DFT results

We ran r2SCAN+rVV10 on an atomically thin sheet of copper molybdenum selenide Cu2MoSe4 (I-42m) (layer count 1) and found that its surface EA is 4.4 eV.

When the (001) surface of copper gallium aluminum selenide CuGaAl4Se8 (P-42m) (top layer half a layer of Cu, then 2 Se, from the bulk band edges) is calculated with DFT-HSE06, the surface EA is 3.8 eV.

When the (110) surface of Al4BaSb2O12 (I4/m) (top layer half a layer of Ba, then 3 O, from the bulk band edges) is calculated with DFT-r2SCAN, the surface EA is 1.6 eV.

We ran DFT-HSE06 on the (011) surface of zinc scandium indium selenide ZnScInSe3 (Cmcm) (top layer Zn, then 2 Se, from the bulk band edges) and found that its surface EA is 3.2 eV.

We ran DFT-HSE06 on the (110) surface of In2IrO6 (P42/mnm) (ending in O over 2 O, from the bulk band edges) and found that its surface EA is 6.4 eV.

When the (101) surface of AgPdS2O8 (C2/m) (top layer 4 O, then S, from the bulk band edges) is calculated with DFT-r2SCAN, the surface EA is 7.0 eV.

When an atomically thin sheet of AsP (P2_1/m) (4 monolayers) is calculated with r2SCAN+D4, the surface EA is 4.4 eV.

When the (118) surface of Bi3O2S3 (I4/mmm) (top layer S, then Bi, Bi and O2S2, from the bulk band edges) is calculated with DFT-HSE06, the surface EA is 4.0 eV.

When an atomically thin sheet of Sn3S4Se2 is calculated with DFT-PBEsol, the EA is 5.2 eV.

When the (100) surface of Ga2BN2P (Imm2) (9.6-Å-thick slab) is calculated with HISS, the surface EA is 3.2 eV.

We ran r2SCAN+rVV10 on the (010) surface of rubidium silver telluride RbAg3Te2 (C2/m) (top layer RbAg3Te2, then RbAg3Te2, from the bulk band edges) and found that its surface EA is 3.8 eV.

When a (110) slab of strontium calcium magnesium phosphide SrCaMgP2 (~8 Å thick, indexed on the ordered crystal's axes, outermost Ca replaced by Ba) is calculated with MGGAC, the EA is 1.1 eV.

We ran DFT-r2SCAN on the (100) surface of cubic ZrBaO3 (Pm-3m) (top layer BaO, then ZrO2, from the bulk band edges) and found that its surface EA is 0.2 eV.

We ran DFT-r2SCAN on the (210) surface of ordered Mg0.25Cd0.75O (P-43m) (top layer Cd (out of MgCd), then O, half a layer of Cd and O, from the bulk band edges) and found that its surface EA is 4.6 eV.

When the (11-20) surface of C2H5CuINS (P31c) (top layer Cu, then Cu and I, from the bulk band edges) is calculated with r2SCAN+rVV10, the surface EA is 3.7 eV.

When the (010) surface of LaYO4 (Cm) (4.0 Å film) is calculated with HISS, the surface EA is 0.9 eV.

We ran DFT-PBEsol on the (010) surface of CsLiCd3O4 (Cm) (7.5 Å film) and found that its surface EA is 3.5 eV.

We ran DFT-r2SCAN on the (110) surface of ZnCu2SiTe2S2 (C2) (top layer half a layer of Zn, then S, from the bulk band edges) and found that its surface EA is 4.3 eV.

When the (331) surface of fluorite-type BaCl2 (top layer Cl, then Ba, from the bulk band edges) is calculated with DFT-HSE06, the surface EA is 0.7 eV.

When the (001) surface of barium antimonide Ba2Sb3 (P2_1/c) (top layer half a layer of Ba, then half a layer of Ba and Sb, from the bulk band edges) is calculated with DFT-HSE06, the surface EA is 1.6 eV.

When the (103) surface of magnesium manganese selenide MgMn2Se3 (Immm) (top layer MgMn2Se3, then MgMn2Se3, from the bulk band edges) is calculated with DFT-r2SCAN, the surface EA is 3.1 eV.

When the (010) surface of rubidium thallium gold iodide RbTlAu2I4 (I222) (8.5-Å-thick slab) is calculated with SCAN+rVV10, the surface EA is 3.1 eV.

When the (010) surface of orthorhombic BiF3 (top layer F, then BiF, from the bulk band edges) is calculated with DFT-r2SCAN, the surface EA is 3.4 eV.

We ran DFT-HSE06 on the (101) surface of Li2La2Ti3O10 (I4/mmm) (ending in Li over O, from the bulk band edges) and found that its surface EA is 3.3 eV.